First-principles data

Within r2SCAN+rVV10, a-Si$_{23.4}$Ca$_{9.3}$B$_{4.5}$O$_{62.8}$ (remark: a learned potential made the glass) is found to have a mean bond length of 1.861 Å and a formation energy of -3.026 eV/atom.